Formula	Symmetry	Case	Functional	Remark	Result
Sn3O4	P21/c	at 600 K	r2SCAN+rVV10	-	κph ∥ a 1.5 W m⁻¹ K⁻¹; lattice thermal conductivity κl in the b direction 4.7 W m⁻¹ K⁻¹; κL along c 6.2 W m⁻¹ K⁻¹
monoclinic Cu2MgSiS3Te	Cm	-	GGA-PBEsol	-	frequency of the lowest Γ-point optical mode (negative values denote imaginary frequencies) 58.05 cm⁻¹
a-Bi-Pb-O (cation ratio Bi:Pb = 66:34)	-	-	r2SCAN+rVV10	a learned potential made the glass; the cells have voids	mass density (ρ) 8.14 g/cc
SrRuSbO6	P312	at 300 K	r²SCAN	-	κph ∥ a 9.8 W m⁻¹ K⁻¹; lattice thermal conductivity κl in the b direction 9.8 W m⁻¹ K⁻¹; κL along c 4.3 W m⁻¹ K⁻¹
tetragonal V2CoGa	P4/mmm	-	r²SCAN	-	magnitude of the Co quadrupole coupling constant 44.0 MHz; maximum cobalt nuclear quadrupole resonance (NQR) frequency 9.42 MHz; Vzz at the Ga nucleus -4.23 ×10²¹ V/m²; quadrupole asymmetry parameter for gallium 0.00; magnitude of the Ga quadrupole coupling constant 17.5 MHz; maximum gallium nuclear quadrupole resonance (NQR) frequency 8.74 MHz
cubic Sc2GeSe4	Fd-3m	Se-on-Ge antisite, under the most favorable growth conditions for the defect	r2SCAN+rVV10 with HSE06 band edges	further charges may be stable	defect formation energy at the valence band maximum (q = 0) 1.27 eV
tetragonal CaB2C2	I4/mcm	electron transport	r2SCAN + spin-orbit coupling	The undoped crystal's own electrons and holes change the coefficient by 10 μV/K or more up to 10¹⁸ per cm³ at 600 K and up to 10¹⁹ at 900 K, and the second set's often at heavier doping and lower temperature too. Those values hang on the gap, and on giving electrons and holes the same relaxation time. r2SCAN usually makes a gap too narrow. HSE06 gives these bands a gap of 0.98 eV	(S²σ/τ)_max at T = 300 K 8.6 ×10¹⁰ W/(m K² s); (S²σ/τ)_max at T = 600 K 33 ×10¹⁰ W/(m K² s); (S²σ/τ)_max at T = 900 K 71 ×10¹⁰ W/(m K² s)
TiRh3In2	Cmmm	-	r²SCAN	-	magnetic moment 0.0 Bohr magnetons per atom